[HSE06 + SOC] ordered Ge0.5Si0.5O2 [I-4], electron transport: thermoelectric power (TEP) at 600 K with doping of 1e+18 per cubic centimetre = -501 μV K⁻¹, thermoelectric power (TEP) at 600 K with doping of 1e+19 per cubic centimetre = -305 μV K⁻¹, thermoelectric power (TEP) at 600 K with doping of 1e+20 per cubic centimetre = -129 μV K⁻¹
[DFT (r2SCAN)] AlEu [Pmmn]: largest site-resolved magnetic moment = 7.00 μB, saturation magnetization = 1.59 T, abs((N_↑ − N_↓)/(N_↑ + N_↓)) at EF = 62 %, energy change from FM to the most stable non-FM ordering = 12 meV per magnetic atom
[DFT (r2SCAN)] Au3FeSc4 [P4/mmm]: imaginary part of the dielectric constant due to interband transitions at 0.5 eV = 56, imaginary part of the dielectric constant due to interband transitions at 0.75 eV = 28, imaginary part of the dielectric constant due to interband transitions at 1 eV = 17, imaginary part of the dielectric constant due to interband transitions at 1.25 eV = 12, imaginary part of the dielectric constant due to interband transitions at 1.5 eV = 14, imaginary part of the dielectric constant due to interband transitions at 2 eV = 7.1
[r2SCAN shifted to the HSE06 gap + SOC] Cl4I2Rb2Th [I4/mmm]: photon energy hν at the 1 per micron onset of direct absorption = 4.91 eV, computed optical absorption onset relative to Eg = 0.12 eV, photon energy hν at the 10 per micron onset of direct absorption = 5.21 eV, direct absorption coefficient at 589 nm = 0.00 per μm, theoretical maximum power conversion efficiency of a 0.5 μm thick solar cell from direct absorption = 0.0 %
[r2SCAN+U] BaCCuF2O3 [P6_3/m]: magnetic moment per atom = 0.12 μB per atom
[TM] Co2MnPt9 [P4/mmm]: magnetic moment per atom = 0.82 μB per atom
[hybrid DFT (HSE06)] CoMoIrRh [Pmmm] (remark: without LO-TO splitting): highest-frequency Γ mode without LO–TO splitting = 221 1/cm
[PBEsol+SOC] CsSe2Ti [C2/c], -3% isotropic strain within the (100) plane: magnetic moment per atom = 0.25 μB per atom